| Compound | Space group | Functional | Remark | Result |
|---|---|---|---|---|
| Co3AgCu2Au2 | R3m, No. 160 | r2SCAN meta-GGA | another spin order may be lower | magnetic moment per formula unit 5.73 μB |
| NaCrTi3O8 | Cm, No. 8 | r²SCAN+U | the magnetic order is undecided | total magnetic moment 3.00 μB/formula unit |
| LiUBrF4 | C2/m, No. 12 | r²SCAN+U | - | total magnetic moment 0.00 μB per formula unit |
| Ba2PrRuO6 | P4/mmm, No. 123 | HLE17 | another spin order may be lower | total magnetic moment 4.10 μB per formula unit |
| BiGeTe3 | R-3 | rev-vdW-DF2 | - | magnetic moment 0.00 μB per formula unit |
| indium(III) sulfide (In2S3) | Cm, No. 8 | HSE06 hybrid DFT | - | total magnetic moment 0.00 μB/formula unit |
| Sc3CdN | Pm-3m, No. 221 | r2SCAN meta-GGA | - | magnetic moment per formula unit 0.00 μB |
| HfTa2O7 | P63/m, No. 176 | r²SCAN+rVV10 | - | magnetic moment 0.00 μB per formula unit |
| Pb2NbRuO6 | P4/mmm | DFT (PBE) | another spin order may be lower | total spin moment 1.09 μB per formula unit |
| Cr3Mo3N5 | Cm, No. 8 | r2SCAN meta-GGA | - | total magnetic moment 0.00 μB per formula unit |
| Mg(BF4)Br | P42/ncm, No. 138 | r2SCAN meta-GGA | - | magnetic moment per formula unit 0.00 μB |
| potassium dititanate (K2Ti2O5) | C2/m, No. 12 | HSE06 hybrid DFT | - | magnetic moment 0.00 μB/formula unit |
| CsNaHfF6 | F-43m, No. 216 | r²SCAN+rVV10 | - | magnetic moment per formula unit 0.00 μB |
| calcite-type vanadium borate | - | LAK | - | total magnetic moment 2.0 μB per formula unit |
| Ag2FeCuAs2O8 | P-4, No. 81 | DFT-LDA | another spin order may be lower | magnetic moment 4.43 μB/formula unit |
| CaY2HfSe6 | Pmn21, No. 31 | r²SCAN+rVV10 | - | magnetic moment per formula unit 0.00 μB |
| Y2Ir2O7 | Fd-3m | r2SCAN meta-GGA | - | net moment 2.00 μB per formula unit |
| Zr2AlSi2 | Immm, No. 71 | r2SCAN meta-GGA | - | net magnetic moment 0.00 μB per formula unit |
| ThRh3As2 | C2/m, No. 12 | r2SCAN meta-GGA | - | net moment per formula unit 0.00 μB |
| BaPbAl4O2(BO3)4 | P21/m | r2SCAN meta-GGA | - | total spin moment 0.00 μB/formula unit |
| FePt3 | I4/mmm, No. 139 | PBEsol+SOC | - | total spin moment 3.77 μB/formula unit |
| BaSrAuN | Cmcm, No. 63 | r2SCAN meta-GGA | - | net magnetic moment 0.00 μB per formula unit |
| WMo4 | C2/m, No. 12 | r2SCAN meta-GGA | - | net moment per formula unit 0.00 μB |
| Zr5Sn3N | P63/mcm | r2SCAN meta-GGA | - | magnetic moment 0.00 μB/formula unit |
| Mg2ZrCu | I4/mmm, No. 139 | r2SCAN meta-GGA | - | total magnetic moment per formula unit 0.00 μB |
| AgMgCl3 | R-3 | r²SCAN+rVV10 | - | magnetic moment 0.00 μB/formula unit |
| RuCo2Ni2 | C2/m, No. 12 | DFT (PBEsol) | another spin order may be lower | total magnetic moment per formula unit 4.18 μB |
| tetraarsenic trisulfide (As4S3) | P21/m, No. 11 | r²SCAN+rVV10 | - | magnetic moment 0.00 μB/formula unit |
| cerussite (lead carbonate) | - | HSE06+D3 | - | net moment 0.00 μB per formula unit |
| Fe3Pt6MnNi2 | C2/m, No. 12 | r2SCAN meta-GGA | not the ground state | magnetic moment 18.12 μB per formula unit |
| SrLuCuS3 | Cmcm, No. 63 | r²SCAN+rVV10 | - | net moment 0.00 μB per formula unit |
| olivine LFP | - | r²SCAN+U | - | total magnetic moment 0.00 μB per formula unit |